[DFT-PBE] Ag1 Li1 in P3m1: unit cell volume (4 atoms) = 70.30 Å³, volume per atom = 17.58 Å³
[r2SCAN+U] F6 Fe1 Pd1 Rb1 in P4/nmm: cell volume (Z = 2) = 279.2 Å³
[r2SCAN+U] SrFeO3 (strontium ferrate(IV)) in C2/m: unit-cell volume = 708.0 Å³, number of formula units Z = 12
[DFT (LDA)] diamond cubic elemental silicon: cell volume = 156.5 Å³, number of atoms in the cell = 8
[SevenNet-l3i5 (machine-learned potential)] Ag1 K1 Rb1 Sb1 in P-6m2: unit cell volume = 280.4 Å³, number of formula units Z = 2
[DFT-r2SCAN] Cu1 Ge2 Si1 Sr2 in Fmmm: unit cell volume (48 atoms) = 1125 Å³, volume per atom = 23.43 Å³
[r2SCAN+SOC] PbGe2 in Imm2: conventional cell volume = 342.2 Å³, number of formula units Z = 4
[DFT-PBEsol] Ac2 Bi1 Cs2 Li4 Sb3 in Cm: volume of the conventional unit cell (24 atoms) = 791.6 Å³, volume per atom = 32.98 Å³
[HSEsol] Bi1 O6 V1 Zn2 in P-1: cell volume (20 atoms) = 254.4 Å³, volume per atom = 12.72 Å³
[MACE-MPA-0 (machine-learned potential)] Li7 Se6 Ta1 in R3: unit cell volume (hexagonal axes, 42 atoms) = 863.8 Å³
[DFT-PBE] Ba1 Mn2 Zn3 in Cmcm: unit cell volume (Z = 4) = 493.2 Å³
[HISS] Ca1 N1 Rh1 in P42/mmc: cell volume V (Z = 2) = 97.28 Å³, volume per atom = 16.21 Å³
[SCAN+rVV10] Al1 Ni1 Zr2 in Pmm2: unit cell volume (4 atoms) = 71.27 Å³
[DFT-HSE06] Ag1 Ba1 Ga1 Pd1 in R3m: volume of the conventional unit cell (hexagonal axes, Z = 3) = 305.4 Å³
[WC] Cd2SeTe in P-6m2: unit cell volume (4 atoms) = 99.55 Å³
[CHGNet 0.3.0 (machine-learned potential)] Hf4 N5 Ti1 in I4/mmm: unit-cell volume = 226.4 Å³, number of atoms in the cell = 20
[GFN1-xTB (tight binding)] hexagonal close-packed ruthenium metal: volume of the unit cell = 28.11 Å³, number of atoms in the cell = 2, volume per atom = 14.06 Å³
[DFT-r2SCAN] Ba1 Cd6 Zn1 in P4/mmm: unit cell volume (8 atoms) = 205.3 Å³
[DFT-r2SCAN] KYIn2I3Cl3 in P1: unit cell volume (Z = 1) = 388.2 Å³, volume per atom = 38.82 Å³
[PET-MAD-S 1.6 (machine-learned potential)] Au5 Pt1 in P4/mmm: unit cell volume (Z = 1) = 104.1 Å³
[PET-OMat-S (machine-learned potential)] C2 Nb1 Ta1 in C2/m: unit cell volume = 181.3 Å³, number of formula units Z = 4
[PET-OMAD-S (machine-learned potential)] cristobalite-type boron arsenate: unit cell volume (Z = 2) = 139.5 Å³, volume per atom = 11.63 Å³
[N12] Hf6CuAg5 in Cmm2: unit-cell volume = 446.3 Å³, number of atoms in the cell = 24, volume per atom = 18.59 Å³
[SCAN] Pb5Ge3O11 in P3: cell volume = 975.3 Å³, number of formula units Z = 3
[DFT (LDA)] B2 YCu: volume of the conventional unit cell (2 atoms) = 38.60 Å³
[DFT (LDA)] As4 In5 P1 in R3m: unit-cell volume (hexagonal axes) = 812.2 Å³, number of formula units Z = 3
[DFT-PBEsol] Ag1 Ni3 Sb1 Sn2 in Cm: unit-cell volume (Z = 2) = 236.4 Å³
[DFT-r2SCAN] Al4 Ta11 in P2/m: cell volume (Z = 2) = 519.3 Å³
[DFT-r2SCAN] Hg1 Mo3 Pd1 Ta1 in P2/m: volume of the unit cell (Z = 2) = 199.1 Å³
[DFT-HSE06] HfO2 (hafnium dioxide) in Pa-3: unit cell volume = 137.4 Å³, number of atoms in the cell = 12, volume per atom = 11.45 Å³
[bond-order (force field)] ZnCdTe2 in Pm: unit cell volume (4 atoms) = 122.4 Å³
[DFT-r2SCAN] Pd4 Sc3 Ti1 in I4/mmm: volume of the conventional unit cell = 277.6 Å³, number of atoms in the cell = 16